Calculated properties

When rhombohedral ZnV3O6 (space group R3) is calculated with DFT-r2SCAN, the unit cell volume (hexagonal axes) is 298.5 Å³ and the number of atoms in the cell is 30.

When orthorhombic Ge2O3(SO4) (space group Pmn2_1) is calculated with r2SCAN+rVV10, the unit cell volume is 280.8 Å³ and the number of formula units Z is 2.

We ran DFT-r2SCAN on monoclinic CaFeSiO5 (space group C2/c) and found that its cell volume V is 352.6 Å³ and its number of formula units Z is 4.

We ran DFT-r2SCAN on rhombohedral MgTiN2 (space group R-3m) and found that its unit cell volume (hexagonal axes) is 117.2 Å³ and its number of formula units Z is 3.

We ran DFT (LDA) on monoclinic ZnCd2O3 (space group Cc) and found that its unit-cell volume is 338.5 Å³ and its number of formula units Z is 4.

When orthorhombic V5Cr (space group Cmmm) is calculated with r2SCAN+rVV10, the volume of the unit cell (12 atoms) is 153.6 Å³.

We ran r2SCAN+rVV10 on orthorhombic ScGa (space group Cmcm) and found that its conventional cell volume (Z = 4) is 157.8 Å³.

We ran DFT-PBE on trigonal Al3N2As (space group P3m1) and found that its volume of the conventional unit cell (Z = 1) is 83.70 Å³.

When monoclinic Mn3Al2B2 (space group P2/m) is calculated with DFT-r2SCAN, the unit cell volume (14 atoms) is 151.1 Å³ and the volume per atom is 10.79 Å³.

When monoclinic Al5GaSe6 (space group Cm) is calculated with DFT (LDA), the cell volume V is 572.2 Å³, the number of formula units Z is 2 and the volume per atom is 23.84 Å³.

We ran DFT-PBEsol on orthorhombic V2FeCoPtNi3 (space group Imm2) and found that its unit cell volume (16 atoms) is 186.3 Å³.

When Al3PAs2 (space group P3m1) is calculated with WC, the unit-cell volume (Z = 1) is 132.6 Å³ and the volume per atom is 22.09 Å³.